r2SCAN run on YSc11 (space group P6/mmm) finished: relative change in magnetic moment per unit volumetric strain, (dM/M)/(dV/V) = 0.30, bulk modulus −V(∂P/∂V) = 51.9 GPa
r2SCAN run on MgIrGa3 (space group P21/m) finished: density of states at the Fermi level with spin-orbit coupling = 0.27 per eV per atom